Q: What does EAM (force field) give for tetragonal Ta$_{5}$Fe (P4/mmm) ((100) plane strained biaxially by -1.2%)?
A: The volume is 17 Å³ per atom.

Task: estimate the GGA-PBEsol result for rhombohedral Ti$_{3}$NbC$_{4}$ (R$\bar{3}$m).
Answer: volume 10 Å³ per atom

Task: estimate the r2SCAN meta-GGA result for NiPdPtCu (P4mm).
Answer: volume 13 Å³ per atom

Task: estimate the r²SCAN+D3(BJ) result for rhombohedral Ti$_{3}$PtS$_{8}$ (R$\bar{3}$m) ((0001) plane strained biaxially by +4.5%).
Answer: volume 21 Å³ per atom